## orthorhombic intermetallic Mn₄Fe₃Al (space group Fmmm)
DFT (r2SCAN) results
conventional cell volume (32 atoms): 401.6 Å³

## Ni2Si (space group Pnma)
hybrid DFT (HSE06) results
conventional cell volume: 128.1 Å³
number of formula units Z: 4
volume per atom: 10.67 Å³